[DFT (PBEsol)] Ta₂PtPd (Amm2), in the Zr₂PtPd lattice: N(E) within ~0.2 eV of EF = 1.157 states/eV per atom, ⟨vF⟩ = 2.412 10⁵ m/s, direction-averaged Drude plasma frequency = 3.635 eV, orientationally averaged ρλ figure of merit = 11.68 10⁻¹⁶ Ω m²
[DFT (r2SCAN)] NbVAs (Pnma) (remark: metallic, and in good metals electrons carry most of the heat): B/G = 2.21, P-wave velocity VP = 6.37 km s⁻¹, transverse sound velocity = 3.38 km s⁻¹, Debye sound velocity vD = 3.78 km s⁻¹, θD = 455 K, theoretical minimum κL = 1.2 W/(m K)
[DFT (r2SCAN)] Sc3Ga2Al6Ge (C2/m), (100) surface: surface energy = 1.1 J m-2
[r2SCAN+rVV10] tetragonal TiAl₃ (112) with a tetragonal Sn (100) overlayer, coincidence cell 2: interface separation energy = 1.75 J m-2, shortest distance across the interface = 2.78 angstrom, work function difference (Sn minus TiAl₃) = -0.0461 eV
[hybrid DFT (HSE06)] a-Al₅₀N₅₀, Ag interstitial (remark: this method failed its lab check in oxides; a learned potential made the glass; the carrier often lies away from the defect): standard deviation of the thermodynamic transition level ε(+1/0) with respect to the VBM, over sites = 0.49 eV, standard deviation of the thermodynamic transition level ε(0/-1) with respect to the VBM, over sites = 0.51 eV, standard deviation of the thermodynamic transition level ε(+1/-1) with respect to the VBM, over sites = 0.46 eV
[HSE06 + SOC] PtF₄ (platinum(IV) fluoride) (Fdd2), valence-band holes (remark: The holes are so heavy that they may hop rather than move in bands, which the calculation assumes): S at carrier concentration 1e+18 cm⁻³ and T = 900 K = 873 uV/K, S at carrier concentration 1e+19 cm⁻³ and T = 900 K = 675 uV/K, S at carrier concentration 1e+20 cm⁻³ and T = 900 K = 476 uV/K, S at carrier concentration 1e+21 cm⁻³ and T = 900 K = 277 uV/K
[hybrid DFT (HSE06)] AuIrS2 (P63/mmc): theoretical minimum direct band gap = 2.42 eV, theoretical E_gap with SO coupling = 2.07 eV, theoretical minimum vertical band gap in the presence of SOC = 2.41 eV
[DFT (r2SCAN)] Zn3TiGe2N6 (Pna21), (110) surface: surface energy = 1.9 J m-2